Calculated properties

r²SCAN+U predicts that CaNi2O5 [Pmmn, #59] (calculated at 600 K) has a 50% thermal conductivity accumulation frequency at 100 nm grain size of 88 1/cm and a 90% thermal conductivity accumulation frequency at 100 nm grain size of 288 1/cm.

r²SCAN+rVV10 gives Se3Sn [P2_1/m, #11] (calculated at 300 K) a 50% thermal conductivity accumulation frequency at 100 nm grain size of 36 1/cm and a 90% thermal conductivity accumulation frequency at 100 nm grain size of 112 1/cm.

r²SCAN+U gives K2NiF4-type MnO4Sr2 (calculated at 300 K) a 50% thermal conductivity accumulation frequency at 100 nm grain size of 113 1/cm and a 90% thermal conductivity accumulation frequency at 100 nm grain size of 388 1/cm.

r²SCAN gives MgNb2O6 [P2_1/c, #14] (calculated at 300 K) a 50% thermal conductivity accumulation frequency at 100 nm grain size of 91 1/cm and a 90% thermal conductivity accumulation frequency at 100 nm grain size of 289 1/cm.

r²SCAN gives La2MgO6Pt [R-3, #148] (calculated at 300 K) a 50% thermal conductivity accumulation frequency at 100 nm grain size of 100 1/cm and a 90% thermal conductivity accumulation frequency at 100 nm grain size of 578 1/cm.

r²SCAN predicts that Y3O2(SeO3)2Cl [Pnma] (at 600 K) has a 50% thermal conductivity accumulation frequency at 100 nm grain size of 56 1/cm and a 90% thermal conductivity accumulation frequency at 100 nm grain size of 385 1/cm.

r²SCAN predicts that L21 Fe2SiTi (calculated at 300 K) has a 50% thermal conductivity accumulation frequency at 100 nm grain size of 222 1/cm and a 90% thermal conductivity accumulation frequency at 100 nm grain size of 315 1/cm.

r²SCAN+U gives LiNi2O10P3 [P2_1/m, #11] (calculated at 600 K) a 50% thermal conductivity accumulation frequency at 100 nm grain size of 76 1/cm and a 90% thermal conductivity accumulation frequency at 100 nm grain size of 252 1/cm.

r²SCAN predicts that BO3SbSr3 [P6_3/mmc, #194] (calculated at 300 K) has a 50% thermal conductivity accumulation frequency at 100 nm grain size of 66 1/cm and a 90% thermal conductivity accumulation frequency at 100 nm grain size of 172 1/cm.

r²SCAN gives reedmergnerite (BNaO8Si3) (calculated at 600 K) a 50% thermal conductivity accumulation frequency at 100 nm grain size of 83 1/cm and a 90% thermal conductivity accumulation frequency at 100 nm grain size of 600 1/cm.

r²SCAN gives Ga3O7P [R3m, #160] (calculated at 600 K) a 50% thermal conductivity accumulation frequency at 100 nm grain size of 82 1/cm and a 90% thermal conductivity accumulation frequency at 100 nm grain size of 266 1/cm.

r²SCAN+U gives O3-type CrKO2 (calculated at 600 K) a 50% thermal conductivity accumulation frequency at 100 nm grain size of 167 1/cm and a 90% thermal conductivity accumulation frequency at 100 nm grain size of 314 1/cm.

r²SCAN predicts that OS2Tb2 [P2_1/c, #14] (calculated at 600 K) has a 50% thermal conductivity accumulation frequency at 100 nm grain size of 53 1/cm and a 90% thermal conductivity accumulation frequency at 100 nm grain size of 158 1/cm.

r²SCAN+U predicts that Mn2CrO4 [C2/c] (at 600 K) has a 50% thermal conductivity accumulation frequency at 100 nm grain size of 93 1/cm and a 90% thermal conductivity accumulation frequency at 100 nm grain size of 255 1/cm.

r²SCAN gives O12Y4Zr3 [P1, #1] (calculated at 600 K) a 50% thermal conductivity accumulation frequency at 100 nm grain size of 66 1/cm and a 90% thermal conductivity accumulation frequency at 100 nm grain size of 252 1/cm.

r²SCAN predicts that BiBrO2Sr [Cmcm, #63] (calculated at 600 K) has a 50% thermal conductivity accumulation frequency at 100 nm grain size of 55 1/cm and a 90% thermal conductivity accumulation frequency at 100 nm grain size of 380 1/cm.

r²SCAN gives 6H-perovskite Ba3MgO9Sb2 (calculated at 300 K) a 50% thermal conductivity accumulation frequency at 100 nm grain size of 71 1/cm and a 90% thermal conductivity accumulation frequency at 100 nm grain size of 271 1/cm.

r²SCAN+rVV10 gives AlAs2In [R3m, #160] (calculated at 600 K) a 50% thermal conductivity accumulation frequency at 100 nm grain size of 71 1/cm and a 90% thermal conductivity accumulation frequency at 100 nm grain size of 143 1/cm.

r²SCAN+U predicts that MnF2 [Pbcn] (at 300 K) has a 50% thermal conductivity accumulation frequency at 100 nm grain size of 77 1/cm and a 90% thermal conductivity accumulation frequency at 100 nm grain size of 235 1/cm.

r²SCAN gives AlO4Pt [I4_1md, #109] (calculated at 600 K) a 50% thermal conductivity accumulation frequency at 100 nm grain size of 114 1/cm and a 90% thermal conductivity accumulation frequency at 100 nm grain size of 256 1/cm.

r²SCAN+rVV10 predicts that CdCsLuTe3 [Cmcm, #63] (calculated at 300 K) has a 50% thermal conductivity accumulation frequency at 100 nm grain size of 34 1/cm and a 90% thermal conductivity accumulation frequency at 100 nm grain size of 87 1/cm.

r²SCAN gives B3Ba3GaO9 [R-3, #148] (calculated at 300 K) a 50% thermal conductivity accumulation frequency at 100 nm grain size of 52 1/cm and a 90% thermal conductivity accumulation frequency at 100 nm grain size of 156 1/cm.

r²SCAN+rVV10 gives rock-salt CaTe [Fm-3m, #225] (calculated at 300 K) a 50% thermal conductivity accumulation frequency at 100 nm grain size of 70 1/cm and a 90% thermal conductivity accumulation frequency at 100 nm grain size of 103 1/cm.

r²SCAN gives Ga5P3STe2 [Pmm2, #25] (calculated at 600 K) a 50% thermal conductivity accumulation frequency at 100 nm grain size of 59 1/cm and a 90% thermal conductivity accumulation frequency at 100 nm grain size of 124 1/cm.

r²SCAN+U predicts that BeCr2O4 [Pnma] (at 300 K) has a 50% thermal conductivity accumulation frequency at 100 nm grain size of 157 1/cm and a 90% thermal conductivity accumulation frequency at 100 nm grain size of 288 1/cm.

r²SCAN gives InO9P3 [Cc, #9] (calculated at 300 K) a 50% thermal conductivity accumulation frequency at 100 nm grain size of 53 1/cm and a 90% thermal conductivity accumulation frequency at 100 nm grain size of 355 1/cm.

r²SCAN predicts that GaNiSe8V3 [R3m, #160] (calculated at 300 K) has a 50% thermal conductivity accumulation frequency at 100 nm grain size of 47 1/cm and a 90% thermal conductivity accumulation frequency at 100 nm grain size of 97 1/cm.

r²SCAN gives CaHfO8V2 [I-4m2, #119] (calculated at 600 K) a 50% thermal conductivity accumulation frequency at 100 nm grain size of 79 1/cm and a 90% thermal conductivity accumulation frequency at 100 nm grain size of 357 1/cm.

r²SCAN gives SrLaON [Pmma] (at 600 K) a 50% thermal conductivity accumulation frequency at 100 nm grain size of 65 1/cm and a 90% thermal conductivity accumulation frequency at 100 nm grain size of 168 1/cm.

r²SCAN predicts that SrAg6O4 [Pnna] (at 300 K) has a 50% thermal conductivity accumulation frequency at 100 nm grain size of 29 1/cm and a 90% thermal conductivity accumulation frequency at 100 nm grain size of 135 1/cm.

r²SCAN+rVV10 predicts that CuF12Sb2 [P-1, #2] (calculated at 300 K) has a 50% thermal conductivity accumulation frequency at 100 nm grain size of 52 1/cm and a 90% thermal conductivity accumulation frequency at 100 nm grain size of 220 1/cm.

r²SCAN predicts that AlInMoO6 [P4_2nm, #102] (calculated at 300 K) has a 50% thermal conductivity accumulation frequency at 100 nm grain size of 102 1/cm and a 90% thermal conductivity accumulation frequency at 100 nm grain size of 242 1/cm.